GGA-PBEsol predicts that Pt2Ni2GeTi (space group P4mm, No. 99) has a cell volume V of 82.78 Å³ and a number of formula units Z of 1.
r2SCAN+rVV10 predicts that RuSn2H6 (space group Fm-3m, No. 225) has a unit-cell volume of 385.6 Å³ and a number of atoms in the cell of 36.
PET-OMat-S (machine-learned potential) predicts that Ti2PtAg (space group P4/mmm, No. 123) has a unit-cell volume (4 atoms) of 65.56 Å³ and a volume per atom of 16.39 Å³.
r2SCAN+U gives manganese metagermanate (space group C2/c, No. 15) a unit cell volume (40 atoms) of 476.8 Å³.
r²SCAN gives Y3TaRu4 (space group P4/mmm, No. 123) a unit cell volume (Z = 1) of 147.6 Å³ and a volume per atom of 18.45 Å³.
LDA gives Rb2CdZrO4 (space group I-4, No. 82) a cell volume (Z = 2) of 300.9 Å³ and a volume per atom of 18.81 Å³.
RPBE+SOC gives body-centered tetragonal carbon a volume of the unit cell (8 atoms) of 48.86 Å³ and a volume per atom of 6.107 Å³.
r²SCAN predicts that Rb2MnGaN4 (space group P2/c, No. 13) has a volume of the unit cell (16 atoms) of 301.0 Å³.
HSE gives La2Si2Te (space group R-3m, No. 166) a unit cell volume (hexagonal axes, 15 atoms) of 393.4 Å³.
r2SCAN+rVV10 gives RbSbTe2 (space group R-3m, No. 166) a cell volume V (hexagonal axes) of 442.1 Å³ and a number of atoms in the cell of 12.
PBE+D3(BJ) gives ordered Sc2Se1.5Te1.5 (space group Cm, No. 8) a volume of the conventional unit cell (20 atoms) of 469.6 Å³ and a volume per atom of 23.48 Å³.
r²SCAN gives Zr2CoPdZn (space group P21/m, No. 11) a volume of the conventional unit cell of 169.4 Å³, a number of formula units Z of 2 and a volume per atom of 16.94 Å³.